## Sr3NiTa2O9 in P-3m1
r2SCAN+U and HSE06 results
position of the strongest infrared absorption band: 588 cm^-1
intensity of the strongest infrared line: 2800 km/mol
sum of IR intensities: 15963 km/mol
maximum polar LO phonon wavenumber: 878 cm^-1

## IrKF6 in R-3, no. 148
r2SCAN and HSE06 results
position of the strongest infrared absorption band: 622 cm^-1
intensity of the strongest infrared line: 751 km/mol
sum of IR intensities: 1437 km/mol
maximum polar LO phonon wavenumber: 678 cm^-1

## Rb3VO(CO3)(O2)2 in Cm
r²SCAN results
position of the strongest infrared absorption band: 1575 cm^-1
intensity of the strongest infrared line: 1504 km/mol
sum of IR intensities: 4627 km/mol
maximum polar LO phonon wavenumber: 1619 cm^-1

## ilmenite-type LiNbO3 in R-3
r²SCAN results
position of the strongest infrared absorption band: 595 cm^-1
intensity of the strongest infrared line: 1979 km/mol
sum of IR intensities: 5412 km/mol
maximum polar LO phonon wavenumber: 825 cm^-1

## PtNa2S2 in Cmc21, no. 36
r²SCAN results
position of the strongest infrared absorption band: 312 cm^-1
intensity of the strongest infrared line: 214 km/mol
sum of IR intensities: 867 km/mol
maximum polar LO phonon wavenumber: 357 cm^-1

## ZnCdMg30O32 in P4/mmm, no. 123
r²SCAN results
position of the strongest infrared absorption band: 385 cm^-1
intensity of the strongest infrared line: 19232 km/mol
sum of IR intensities: 38351 km/mol
maximum polar LO phonon wavenumber: 713 cm^-1

## AgMn2InTe4 in I-42m
r2SCAN+rVV10 and PBEsol+U results
position of the strongest infrared absorption band: 195 cm^-1
intensity of the strongest infrared line: 375 km/mol
sum of IR intensities: 904 km/mol
maximum polar LO phonon wavenumber: 207 cm^-1

## W2Zn2SrBa3O12 in R3m, no. 160
r²SCAN results
position of the strongest infrared absorption band: 295 cm^-1
intensity of the strongest infrared line: 4534 km/mol
sum of IR intensities: 20866 km/mol
maximum polar LO phonon wavenumber: 828 cm^-1

## SnSr2O4 in P42/ncm, no. 138
r²SCAN results
position of the strongest infrared absorption band: 253 cm^-1
intensity of the strongest infrared line: 697 km/mol
sum of IR intensities: 4666 km/mol
maximum polar LO phonon wavenumber: 735 cm^-1

## YF3 in P-3c1, no. 165
r²SCAN results
position of the strongest infrared absorption band: 203 cm^-1
intensity of the strongest infrared line: 281 km/mol
sum of IR intensities: 1295 km/mol
maximum polar LO phonon wavenumber: 503 cm^-1

## Ta3SbP6O24 in R3, no. 146
r²SCAN results
position of the strongest infrared absorption band: 918 cm^-1
intensity of the strongest infrared line: 9341 km/mol
sum of IR intensities: 49091 km/mol
maximum polar LO phonon wavenumber: 1250 cm^-1

## MgS2O6F2 in P-3, no. 147
r2SCAN+rVV10 and r2SCAN results
position of the strongest infrared absorption band: 1280 cm^-1
intensity of the strongest infrared line: 2867 km/mol
sum of IR intensities: 5128 km/mol
maximum polar LO phonon wavenumber: 1371 cm^-1